PBEsol+SOC predicts that Cu₂HgZr (Fm3̄m) (in the ZrCu₂Zn lattice) has a lowest zone-center optical phonon frequency (negative if imaginary) of 158.0 cm⁻¹.
HSE06 predicts that chalcopyrite AgGaSe2 (I-42d) has a lowest zone-center optical phonon frequency (negative if imaginary) of 30.86 cm⁻¹.